{"compound": "tetragonal NbMoPd", "space_group": "No. 129", "method": "GGA-PBEsol", "unit cell volume [Å³]": 95.06, "number of formula units Z": 2}
{"compound": "monoclinic GaAl3As4", "space_group": "No. 10", "method": "HSE", "unit cell volume [Å³]": 146.7, "number of formula units Z": 1}
{"compound": "tetragonal RuWO5", "space_group": "No. 107", "method": "GGA-PBEsol", "unit cell volume (Z = 2) [Å³]": 235.2, "volume per atom [Å³]": 16.80}
{"compound": "trigonal MgZn5Se4Te2", "space_group": "No. 157", "method": "r²SCAN", "unit cell volume (Z = 1) [Å³]": 302.8}
{"compound": "monoclinic As2Se3", "space_group": "No. 12", "method": "PBE+D3(BJ)", "unit cell volume [Å³]": 458.1, "number of formula units Z": 4}
{"compound": "MgAg2GeSe4", "space_group": "I-4", "method": "B1WC", "unit cell volume (Z = 2) [Å³]": 400.8, "volume per atom [Å³]": 25.05}
{"compound": "orthorhombic Y5P4Se", "space_group": "No. 71", "method": "r²SCAN", "unit cell volume [Å³]": 461.6, "number of atoms in the cell": 20}
{"compound": "orthorhombic GeBi2", "space_group": "No. 55", "method": "rev-vdW-DF2", "unit cell volume [Å³]": 789.8, "number of atoms in the cell": 24, "volume per atom [Å³]": 32.91}
{"compound": "cubic Rb2YPuO6", "space_group": "No. 225", "method": "r2SCAN+U", "unit cell volume [Å³]": 628.8, "number of atoms in the cell": 40, "volume per atom [Å³]": 15.72}
{"compound": "SrAg2CuF8", "space_group": "I-4", "method": "r²SCAN", "unit cell volume [Å³]": 315.9, "number of formula units Z": 2}
{"compound": "HfZr2AuN", "space_group": "P4/mmm", "method": "vdW-DF-C09", "unit cell volume (5 atoms) [Å³]": 85.09}
{"compound": "hexagonal Cr5N6", "space_group": "No. 193", "method": "r2SCAN+U", "unit cell volume [Å³]": 198.2, "number of atoms in the cell": 22, "volume per atom [Å³]": 9.010}
{"compound": "tetragonal Ba2TiSnO6", "space_group": "No. 123", "method": "MACE-MPA-0 (machine-learned potential)", "unit cell volume [Å³]": 138.4, "number of formula units Z": 1}
{"compound": "rhombohedral In4GaP4Bi", "space_group": "No. 160", "method": "SOGGA11", "unit cell volume (hexagonal axes, Z = 3) [Å³]": 813.0}
{"compound": "Zr2Ag", "space_group": "I4/mmm", "method": "optB88-vdW", "unit cell volume (Z = 2) [Å³]": 127.6}
{"compound": "HfPtSn2S8", "space_group": "C2/m", "method": "r²SCAN", "unit cell volume (Z = 2) [Å³]": 546.8}